Computed values

When RuAg2Zn5 (space group I4/mmm) is calculated with DFT-r2SCAN, the principal EFG component V$_{zz}$ at the Ru site is -0.52 ×10²¹ V/m², the η of the EFG at Ru is 0.00, the abs(C$_Q$) for Ru is 5.82 MHz, the highest pure quadrupole resonance frequency of ruthenium is 1.75 MHz, the principal EFG component V$_{zz}$ at the Ag site is 3.19 ×10²¹ V/m² and the η of the EFG at Ag is 0.00. When BiInSe$_2$ (space group R3m, #160) is calculated with r2SCAN+rVV10, the nearest-neighbour Bi–Se distance is 2.89 angstrom and the nearest-neighbour In–Se distance is 3.03 angstrom.